Simulation summary

With r²SCAN+rVV10, we obtain for ordered AlGe0.75Si0.25Se (P3m1, No. 156) a shear modulus μ of 23 GPa and a Young modulus of 58 GPa.
Calculations on AgAu5Zn2 (Immm, No. 71) with r2SCAN meta-GGA yield a DOS(EF) (with SOC) of 0.28 per eV per atom.
With r2SCAN meta-GGA, we obtain for InHf4N2S (P-6m2, No. 187) an asymmetry parameter η of the S EFG tensor of 0.00, an absolute value of the nuclear quadrupole coupling constant of sulfur of 8.87 MHz and a highest NQR transition frequency for S of 4.43 MHz.
With r²SCAN+rVV10, we obtain for P3N3Cl3F3 (Cmc2_1, No. 36) a me* (DOS) of 0.95 m_0, an effective density of states at the conduction band edge at room temperature of 2.3e+19 cm⁻³, an energy of the next conduction band above the lowest one of 0.18 eV, an effective hole mass of 17 m_0, a density of states effective mass of holes of 10 m_0 and a NV (300 K) of 8.2e+20 cm⁻³.
With DFT (PBEsol), we obtain for Zr2Se (P6_3/mmc, No. 194) a lowest optical phonon frequency at Γ (imaginary shown as negative) of 78.58 cm-1.
Calculations on TiV15O24 (P1, No. 1) with r2SCAN meta-GGA yield a magnetic moment of 0.06 μB per atom.
Calculations on Y4Nb2Sn3C3 (C2/c) with r2SCAN meta-GGA yield a plasma frequency of 2.42 eV, a square root of the mean-square Fermi velocity of 3.34 ×10⁵ m/s, a ρ0 × λ of 29.8 ×10⁻¹⁶ Ω m², a smallest principal plasma frequency of 1.54 eV, a largest principal plasma frequency of 2.96 eV and a ρλ product along the best axis of 20.8 ×10⁻¹⁶ Ω m².
Calculations on Sc3Se4 (C2/m, No. 12) with r²SCAN+rVV10 yield a transparency bandwidth above the lowest plasmon energy of 0.00 eV, a hyperbolic window width ΔE of 0.00 eV, a chroma of 8, a L* value of 60, a colour coordinate a* of -4 and a color coordinate b* of -8.
With r2SCAN meta-GGA, we obtain for SrMg4Cu2 (P4_2/mnm, No. 136) a calculated VBM–CBM gap of 0.00 eV.
Calculations on HfF4·3H2O (P2_1/c, No. 14) with r²SCAN+rVV10 shifted to the HSE06 gap yield a photon energy at which the direct absorption coefficient reaches 1 μm⁻¹ of 8.32 eV, a calculated energy difference ΔE (absorption onset minus band gap) of 0.06 eV, a photon energy at which the direct absorption coefficient reaches 10 μm⁻¹ of 8.72 eV, an absorption coefficient at 589 nm from direct transitions of 0.00 per μm and an ideal solar conversion efficiency of a 0.5 micron thick PV cell without phonon-assisted absorption of 0.0 %.
With r²SCAN with HSE06 band edges, we obtain for a native O interstitial in Ag3BiO3 (I4_1, No. 80) (remark: further charges may be stable) a number of unpaired electrons (q = 0) of 0.00, a number of unpaired electrons (q = -1) of 1 and a number of unpaired electrons (q = -2) of 0.00.
With mBJ, we obtain for delafossite AgAlO2 (R-3m) a me* of 0.56 m_0.
With r2SCAN meta-GGA, we obtain for the (0001) surface of SrNi2Ge (R-3m) (another cut, no spin) a surface energy of 1.06 J m-2.
With r²SCAN+rVV10, we obtain for LiBaNpTe3 (Cmcm, No. 63) a Np-site μ_spin magnitude (incl. SOC) of 3.70 μB.
Calculations on Rb2ScNp3O12 (C2/m, No. 12) with r²SCAN+U yield a maximum spin moment within an atomic sphere of 0.96 μB, an average spin splitting in the highest 1 eV of occupied states of 0.020 eV, an average spin splitting within 1 eV above the conduction band minimum of 0.021 eV and a relative energy of the lowest-lying non-altermagnetic spin structure (lowest altermagnet taken as zero) of -0.1 meV per magnetic atom.
Calculations on Sc6Ge2SbS3 (C2/m) with r2SCAN meta-GGA yield an Im ε_inter at ħω = 3 eV of 9.8 and an Im ε_inter at ħω = 5 eV of 7.4.
With r2SCAN meta-GGA, we obtain for HfAl2Ge (I4/mmm, No. 139) an average volume per atom of 16.9 A^3/atom.
With WC, we obtain for BaMgPH (P6_3mc, No. 186) (-3% biaxial strain in the (0001) plane) an energy relative to the unstrained structure of 14.15 meV atom⁻¹ and an average in-plane normal stress (+ tensile, − compressive) of -3.479 GPa.
Calculations on RbSbBrF3 (P-1, No. 2) with r2SCAN meta-GGA yield a Vzz(Rb) of -1.68 ×10²¹ V/m², an asymmetry parameter η of the Rb EFG tensor of 0.23, an absolute value of the nuclear quadrupole coupling constant of rubidium of 5.43 MHz, a highest NQR transition frequency for Rb of 2.74 MHz, a Vzz(Sb) of -30.8 ×10²¹ V/m² and an asymmetry parameter η of the Sb EFG tensor of 0.26.
With MACE-MPA-0 (machine-learned potential), we obtain for VWIn (P3m1) an average volume per atom of 16.6 A^3/atom.
With DFT-LDA, we obtain for NbMoB2 (Pmc21) a calculated VBM–CBM gap of 0.00 eV.
With r²SCAN+rVV10, we obtain for Li4Y3NpTe8 (R-3m, No. 166) a cohesive energy of 4.25 eV/atom, a calculated density of 5.60 g cm⁻³ and a formation energy with SOC of -1.430 eV/atom.
Calculations on KSbI4 (C2/m, No. 12) with r²SCAN+rVV10 yield an incompressibility of 12 GPa.
With r2SCAN meta-GGA, we obtain for ZrNiPdSn (F-43m) a mean atoms-in-molecules (AIM) charge on Zr of 1.60 e, a mean atoms-in-molecules (AIM) charge on Ni of -0.63 e, a mean atoms-in-molecules (AIM) charge on Pd of -0.99 e and a mean atoms-in-molecules (AIM) charge on Sn of 0.01 e.